Calculated properties

## tetragonal pentamolybdenum trisilicide [I4/mcm, tetragonal]
r²SCAN results
thermal expansion at 300 K (a): 5.3 ppm/K
thermal expansion at 300 K (b): 5.3 ppm/K
thermal expansion at 300 K (c): 9.4 ppm/K
lab value: linear thermal expansion coefficient 6.7 10⁻⁶/K, linear thermal expansion coefficient 11.5 10⁻⁶/K (D8m, single crystal, along c, 300 K)

## Gd2SiO5 (gadolinium oxyorthosilicate) [P21/c, monoclinic]
r²SCAN results
thermal expansion at 300 K (a): 5.6 ppm/K
thermal expansion at 300 K (b): 12.4 ppm/K
thermal expansion at 300 K (c): 7.7 ppm/K

## hexagonal MnScO3
r²SCAN+U results
thermal expansion at 300 K (a): 7.9 ppm/K
thermal expansion at 300 K (b): 7.9 ppm/K
thermal expansion at 300 K (c): 6.1 ppm/K

## stannite-type Cu2ZnSiTe4
r²SCAN+rVV10 results
thermal expansion at 300 K (a): 8.4 ppm/K
thermal expansion at 300 K (b): 8.4 ppm/K
thermal expansion at 300 K (c): 10.5 ppm/K

## LaAl4 [I4/mmm, tetragonal]
r²SCAN results
thermal expansion at 300 K (a): 22.0 ppm/K
thermal expansion at 300 K (b): 22.0 ppm/K
thermal expansion at 300 K (c): -0.7 ppm/K

## chalcopyrite zinc germanium nitride
r²SCAN results
thermal expansion at 300 K (a): 5.3 ppm/K
thermal expansion at 300 K (b): 5.3 ppm/K
thermal expansion at 300 K (c): 2.7 ppm/K

## Ir3Si [I4/mcm, tetragonal]
r²SCAN results
thermal expansion at 300 K (a): 8.3 ppm/K
thermal expansion at 300 K (b): 8.3 ppm/K
thermal expansion at 300 K (c): 5.4 ppm/K

## CoRu3 [P-6m2]
r²SCAN results
thermal expansion at 300 K (a): 7.6 ppm/K
thermal expansion at 300 K (b): 7.6 ppm/K
thermal expansion at 300 K (c): 10.4 ppm/K

## ScSb3Te6 [R-3m]
r²SCAN+rVV10 results
thermal expansion at 300 K (a): 12.4 ppm/K
thermal expansion at 300 K (b): 12.4 ppm/K
thermal expansion at 300 K (c): 17.1 ppm/K

## CaMgGeO4 [Pnma]
r²SCAN results
thermal expansion at 300 K (a): 10.3 ppm/K
thermal expansion at 300 K (b): 11.1 ppm/K
thermal expansion at 300 K (c): 6.6 ppm/K